r2SCAN+D3(BJ)-ATM gives LaScAg2F8 [I4/mmm] a cell volume of 339.2 Å³ and a number of formula units Z of 2.
AM05 predicts that Ba2MgCaSe4 [P2/m] has a cell volume V (8 atoms) of 231.2 Å³.
HSE06 hybrid DFT predicts that Pd3Rh2 [I4/mmm] has a cell volume V of 143.2 Å³ and a number of atoms in the cell of 10.
PBE+U predicts that BaMn2Ni2O8 [R-3] has a cell volume (hexagonal axes, 39 atoms) of 497.2 Å³.
r2SCAN meta-GGA predicts that B4F9P [Pnma] has a unit-cell volume of 838.3 Å³ and a number of atoms in the cell of 56.
r2SCAN meta-GGA predicts that YAuSi [P63/mmc] has a conventional cell volume (6 atoms) of 124.1 Å³.
r2SCAN+rVV10 predicts that In3Se4 [R-3m] has a unit cell volume (hexagonal axes) of 529.0 Å³ and a number of formula units Z of 3.
MACE-MPA-0 (machine-learned potential) predicts that CdSn3Te4 [Pm-3m] has a unit cell volume (Z = 1) of 254.9 Å³.